With r2SCAN shifted to the HSE06 gap, we obtain for Ca13Nb3Si8O36 [P1] a 589 nm refractive index along an indicatrix axis inclined at 40° to b of 1.65, a principal refractive index at 589 nm (axis inclined 18° to c) of 1.76 and a real part of the refractive index at 589 nm with the electric field 35° off the a axis of 1.79. Calculations on Li5Co3O8 [P1] with r2SCAN+U shifted to the HSE06 gap yield a 589 nm refractive index along an indicatrix axis inclined at 21° to b of 2.42, a real part of the refractive index at 589 nm with the electric field 39° off the a axis of 2.73 and a principal refractive index at 589 nm (axis inclined 40° to c) of 2.84. With r2SCAN+U shifted to the HSE06 gap, we obtain for V4O7F5 [P1] a principal refractive index at 589 nm (axis inclined 30° to c) of 2.09, a 589 nm refractive index along an indicatrix axis inclined at 44° to b of 2.19 and a real part of the refractive index at 589 nm with the electric field 25° off the a axis of 2.40. With r2SCAN shifted to the HSE06 gap + SOC, we obtain for CaTe [P63/mmc] an ordinary-ray index of refraction at a wavelength of 589 nm of 2.57 and a RI at 589 nm (along c) of 2.59. With r2SCAN+rVV10 shifted to the HSE06 gap, we obtain for Tl2Ac2PaS6 [C2/m] a refractive index n for 589 nm light polarised almost normal to the a–b plane of 2.31, a real part of the refractive index at 589 nm with the electric field 7° off the a axis of 2.44 and a b-axis refractive index at 589 nm of 2.45. With r2SCAN+rVV10 shifted to the HSE06 gap, we obtain for Ba5Sn2As6 [Pbam] an index of refraction along a at a wavelength of 589 nm of 3.58, a b-axis refractive index at 589 nm of 3.64 and a RI at 589 nm (along c) of 3.36. Calculations on C35H38O5 [P1] with r2SCAN+rVV10 shifted to the HSE06 gap yield a principal refractive index at 589 nm (axis inclined 42° to c) of 1.70, an index of refraction along a at a wavelength of 589 nm of 1.75 and a 589 nm refractive index along an indicatrix axis inclined at 46° to b of 1.85. Calculations on TaSbO4 [P-1] with r2SCAN shifted to the HSE06 gap yield a 589 nm refractive index along an indicatrix axis inclined at 22° to b of 2.24, a principal refractive index at 589 nm (axis inclined 31° to c) of 2.31 and a real part of the refractive index at 589 nm with the electric field 32° off the a axis of 2.37. Calculations on SrSb2Te4 [Cmcm] with r2SCAN+rVV10 shifted to the HSE06 gap yield an index of refraction along a at a wavelength of 589 nm of 4.24, a b-axis refractive index at 589 nm of 4.40 and a RI at 589 nm (along c) of 6.37. In experiments on TiS2 (P-3m1), the refractive index is 3.79 (at 589 nm, only one index listed). Calculations on titanium disulfide (TiS2) [R-3m] with r2SCAN+rVV10 shifted to the HSE06 gap yield an ordinary-ray index of refraction at a wavelength of 589 nm of 4.52 and a RI at 589 nm (along c) of 3.62. Calculations on SbF4 [P2_1/c] with r2SCAN+rVV10 shifted to the HSE06 gap yield a refractive index at 589 nm for light polarized almost perpendicular to the bc plane of 1.56, a b-axis refractive index at 589 nm of 1.60 and a principal refractive index at 589 nm (axis inclined 3° to c) of 1.61. With r2SCAN shifted to the HSE06 gap, we obtain for NaSF5 [Pnma] an index of refraction along a at a wavelength of 589 nm of 1.52, a b-axis refractive index at 589 nm of 1.53 and a RI at 589 nm (along c) of 1.41. Calculations on Mo(S2O5)(SO4) [Cc] with r2SCAN+U shifted to the HSE06 gap yield a principal refractive index at 589 nm (axis inclined 4° to c) of 1.85, a b-axis refractive index at 589 nm of 1.86 and a refractive index at 589 nm for light polarized almost perpendicular to the bc plane of 2.10. Calculations on Ba2ScHO3 [P4/nmm] with r2SCAN shifted to the HSE06 gap yield an ordinary-ray index of refraction at a wavelength of 589 nm of 1.99 and a RI at 589 nm (along c) of 2.02. With r2SCAN+rVV10 shifted to the HSE06 gap, we obtain for BaAc2MnS5 [I4/mcm] an ordinary-ray index of refraction at a wavelength of 589 nm of 2.55 and a RI at 589 nm (along c) of 2.58. Calculations on Ra2UO2(PO4)2 [C2/m] with r2SCAN shifted to the HSE06 gap yield a b-axis refractive index at 589 nm of 1.71, a refractive index at 589 nm for light polarized almost perpendicular to the bc plane of 1.72 and a principal refractive index at 589 nm (axis inclined 8° to c) of 1.78. Calculations on C15H13N3 [P-1] with r2SCAN+rVV10 shifted to the HSE06 gap yield a real part of the refractive index at 589 nm with the electric field 15° off the a axis of 1.63, a principal refractive index at 589 nm (axis inclined 39° to c) of 2.00 and a principal refractive index at 589 nm (axis inclined 51° to c) of 2.16. With r2SCAN shifted to the HSE06 gap, we obtain for Li2CdSiS4 [I-4] an ordinary-ray index of refraction at a wavelength of 589 nm of 2.17 and a RI at 589 nm (along c) of 2.19. With r2SCAN shifted to the HSE06 gap, we obtain for Bi6ZnO7(PO4)2 [C2] a refractive index at 589 nm for light polarized almost perpendicular to the bc plane of 2.13, a b-axis refractive index at 589 nm of 2.19 and a principal refractive index at 589 nm (axis inclined 7° to c) of 2.19. With r2SCAN+rVV10 shifted to the HSE06 gap, we obtain for (C8H14N2)Br2 [P-1] a real part of the refractive index at 589 nm with the electric field 35° off the a axis of 1.65, a 589 nm refractive index along an indicatrix axis inclined at 17° to b of 1.86 and a principal refractive index at 589 nm (axis inclined 31° to c) of 1.91. With r2SCAN+rVV10 shifted to the HSE06 gap, we obtain for Cs2LiPS4 [Fddd] an index of refraction along a at a wavelength of 589 nm of 1.99, a b-axis refractive index at 589 nm of 1.96 and a RI at 589 nm (along c) of 1.96. With r2SCAN shifted to the HSE06 gap, we obtain for Ba9Ca3Mo4N16 [P2_1] a real part of the refractive index at 589 nm with the electric field 4° off the a axis of 2.47, a b-axis refractive index at 589 nm of 2.48 and a refractive index n for 589 nm light polarised almost normal to the a–b plane of 2.48. With r2SCAN+rVV10 shifted to the HSE06 gap, we obtain for NaPaS3 [R-3] an ordinary-ray index of refraction at a wavelength of 589 nm of 2.60 and a RI at 589 nm (along c) of 2.34. Calculations on Rb3YU2Se6 [C2/m] with r2SCAN+rVV10 shifted to the HSE06 gap yield a 589 nm refractive index along an indicatrix axis inclined at 35° to b of 2.08, a real part of the refractive index at 589 nm with the electric field 36° off the a axis of 2.25 and a principal refractive index at 589 nm (axis inclined 29° to c) of 2.22. Calculations on C16H16O4S [P-1] with r2SCAN+rVV10 shifted to the HSE06 gap yield a real part of the refractive index at 589 nm with the electric field 5° off the a axis of 1.59, a principal refractive index at 589 nm (axis inclined 35° to c) of 2.09 and a 589 nm refractive index along an indicatrix axis inclined at 26° to b of 2.64. Calculations on K2VW3O12 [C2/m] with r2SCAN+U shifted to the HSE06 gap yield a principal refractive index at 589 nm (axis inclined 50° to c) of 2.20, a b-axis refractive index at 589 nm of 2.21 and a real part of the refractive index at 589 nm with the electric field 15° off the a axis of 2.38. With r2SCAN shifted to the HSE06 gap, we obtain for NaC3O3 [Fddd] an index of refraction along a at a wavelength of 589 nm of 3.13, a b-axis refractive index at 589 nm of 1.47 and a RI at 589 nm (along c) of 2.25. Calculations on Ag2Mg2SeO6 [C2/m] with r2SCAN shifted to the HSE06 gap yield a real part of the refractive index at 589 nm with the electric field 14° off the a axis of 1.96, a principal refractive index at 589 nm (axis inclined 10° to c) of 2.01 and a b-axis refractive index at 589 nm of 2.01. With r2SCAN+rVV10 shifted to the HSE06 gap, we obtain for K3Ho3PaS8 [R-3m] an ordinary-ray index of refraction at a wavelength of 589 nm of 2.31 and a RI at 589 nm (along c) of 2.07. With r2SCAN+rVV10 shifted to the HSE06 gap, we obtain for TlPdBr3 [C2/c] a principal refractive index at 589 nm (axis inclined 44° to c) of 2.40, a b-axis refractive index at 589 nm of 2.51 and a real part of the refractive index at 589 nm with the electric field 44° off the a axis of 2.81. Calculations on SrAuScSe3 [Cmcm] with r2SCAN shifted to the HSE06 gap yield an index of refraction along a at a wavelength of 589 nm of 3.19, a b-axis refractive index at 589 nm of 3.11 and a RI at 589 nm (along c) of 3.38. Calculations on CaZnOSe [P63mc] with r2SCAN shifted to the HSE06 gap yield an ordinary-ray index of refraction at a wavelength of 589 nm of 2.33 and a RI at 589 nm (along c) of 2.18.